Simulation summary

ZnSnP2 (110) (I-42d) covered by HgCdTe2 (100) (P-4m2) [zincblende (110)] by r2SCAN+rVV10 → work of interfacial separation 0.66 J/m2, shortest interatomic distance across the interface 2.48 Å, interface dipole barrier -0.37 eV
cubic RbNa2P in Fm-3m by r²SCAN → cell volume per atom 24.6 A^3/atom
tetragonal InGa6P7 in I-4m2 by GFN1-xTB (tight binding) → lowest optical phonon frequency at Γ (imaginary shown as negative) 48.82 cm^-1
monoclinic RbAu(SeO4)2 in C2/m, electrons in the conduction band by HSE06 + SOC → thermoelectric power at room temperature and a carrier density of 1e+18 cm⁻³ -710 μV/K, thermoelectric power at room temperature and a carrier density of 1e+19 cm⁻³ -512 μV/K, thermoelectric power at room temperature and a carrier density of 1e+20 cm⁻³ -314 μV/K, thermoelectric power at room temperature and a carrier density of 1e+21 cm⁻³ -112 μV/K
hexagonal Ni6BAs2 in P-62m by r²SCAN → cell volume per atom 10.8 A^3/atom
tetragonal SrCu2Sb2 in I4/mmm by r2SCAN, from the optical spectrum → intraband plasma frequency 3.41 eV
monoclinic MgMnP4O12 in C2/c by r2SCAN+U → energy above the hull (EAH) 5 meV per atom, theoretical density 2.97 g/cm³
Co62Cr20Si18 glass by r²SCAN (remark: a learned potential made the glass; some cells are partly ordered) → harmonic vibrational heat capacity per unit mass at 100 K 0.239 kJ/(kg K), harmonic vibrational heat capacity per unit mass at 150 K 0.334 kJ/(kg K), harmonic vibrational heat capacity per unit mass at 200 K 0.385 kJ/(kg K), harmonic vibrational heat capacity per unit mass at 250 K 0.415 kJ/(kg K), harmonic vibrational heat capacity per unit mass at room temperature 0.433 kJ/(kg K), harmonic vibrational heat capacity per unit mass at 400 K 0.452 kJ/(kg K)